{"compound": "U₂Co₃Ge", "space_group": "P6₃/mmc, no. 194", "method": "r2SCAN", "DOS at EF with SOC [per eV per atom]": 0.97}